{"compound": "NiAs-type aluminium arsenide", "space_group": "P6₃/mmc, #194", "system": "+1% uniaxial strain along [0001]", "method": "PET-OMat-S (machine-learned potential)", "frequency of the lowest Γ-point optical mode (negative values denote imaginary frequencies) [cm⁻¹]": 136.6}
{"compound": "Fr₅HF₄", "space_group": "I4/m, #87", "method": "PET-MAD-S 1.6 (machine-learned potential)", "frequency of the lowest Γ-point optical mode (negative values denote imaginary frequencies) [cm⁻¹]": 25.67}